Crystal	Symmetry	Theory	Volume of the unit cell (Z = 1) [Å³]
Sr2Ag6In	P-3m1	hybrid DFT (HSE06)	214.8